{"compound": "Mg2CdZn2O5", "space_group": "I-4m2", "method": "optB86b-vdW", "unit cell volume (20 atoms) [Å³]": 256.8}
{"compound": "Zn6NAsBi2", "space_group": "Fm-3m", "method": "MACE-MPA-0 (machine-learned potential)", "unit cell volume [Å³]": 768.2, "number of atoms in the cell": 40, "volume per atom [Å³]": 19.20}
{"compound": "Sc3Se", "space_group": "Pnma", "method": "r²SCAN", "unit cell volume (16 atoms) [Å³]": 350.1}
{"compound": "Na3Sc(BO3)2", "space_group": "P2_1/c", "method": "r²SCAN", "unit cell volume [Å³]": 264.0, "number of atoms in the cell": 24}
{"compound": "Sr3TiPbO7", "space_group": "I4mm", "method": "HSE", "unit cell volume [Å³]": 341.3, "number of formula units Z": 2}
{"compound": "Co2HfSi2", "space_group": "I4/mmm", "method": "r²SCAN+SOC", "unit cell volume (Z = 2) [Å³]": 130.6, "volume per atom [Å³]": 13.06}
{"compound": "CrIr2Ni", "space_group": "I-4m2", "method": "SevenNet-l3i5 (machine-learned potential)", "unit cell volume [Å³]": 104.3, "number of atoms in the cell": 8}
{"compound": "ilmenite-type ZnGeO3", "space_group": "R-3", "method": "optB86b-vdW", "unit cell volume (hexagonal axes, Z = 6) [Å³]": 301.8, "volume per atom [Å³]": 10.06}
{"compound": "MoReS4", "space_group": "Cm", "method": "PBE+D3(BJ)", "unit cell volume [Å³]": 204.6, "number of formula units Z": 2}
{"compound": "NaBaVF6", "space_group": "P312", "method": "HSE", "unit cell volume (Z = 1) [Å³]": 149.2, "volume per atom [Å³]": 16.57}
{"compound": "Sr2ScO3I", "space_group": "P4/nmm", "method": "r²SCAN+rVV10", "unit cell volume (Z = 2) [Å³]": 271.3, "volume per atom [Å³]": 19.38}
{"compound": "Ir2PtCuAl2", "space_group": "C2", "method": "HSE03+SOC", "unit cell volume [Å³]": 165.7, "number of atoms in the cell": 12}
{"compound": "In3AlPN3", "space_group": "P3m1", "method": "GGA-PBEsol", "unit cell volume [Å³]": 131.9, "number of atoms in the cell": 8}
{"compound": "Pb2SnZnSe4", "space_group": "Pm", "method": "MACE-MPA-0 (machine-learned potential)", "unit cell volume (Z = 1) [Å³]": 262.5}
{"compound": "wurtzite AlN", "space_group": "P63mc", "method": "GGA-PBEsol", "unit cell volume [Å³]": 41.84, "number of atoms in the cell": 4}
{"compound": "Hf3NbCN3", "space_group": "P3m1", "method": "PET-OMat-S (machine-learned potential)", "unit cell volume [Å³]": 93.58, "number of atoms in the cell": 8, "volume per atom [Å³]": 11.70}
{"compound": "WTeS", "space_group": "F-43m", "method": "r²SCAN", "unit cell volume (Z = 16) [Å³]": 1089}
{"compound": "TaWRu3", "space_group": "Cmcm", "method": "r²SCAN", "unit cell volume (20 atoms) [Å³]": 305.5}
{"compound": "ZnAl2SiO6", "space_group": "I4/m", "method": "r²SCAN+D3(BJ)", "unit cell volume (20 atoms) [Å³]": 200.5}
{"compound": "La2PoI2", "space_group": "R-3m", "method": "r²SCAN+rVV10", "unit cell volume (hexagonal axes) [Å³]": 595.2, "number of formula units Z": 3}
{"compound": "Cs5Zr2Br2F11", "space_group": "C2/m", "method": "r²SCAN", "unit cell volume (Z = 2) [Å³]": 1094}
{"compound": "Li2SnGeS4", "space_group": "Cm", "method": "SevenNet-l3i5 (machine-learned potential)", "unit cell volume [Å³]": 358.1, "number of atoms in the cell": 16, "volume per atom [Å³]": 22.38}
{"compound": "CaMn2O4", "space_group": "P21/m", "method": "r²SCAN+U+rVV10", "unit cell volume [Å³]": 170.4, "number of atoms in the cell": 14}
{"compound": "Ga2VO4", "space_group": "Imma", "method": "r²SCANh", "unit cell volume (28 atoms) [Å³]": 289.0, "volume per atom [Å³]": 10.32}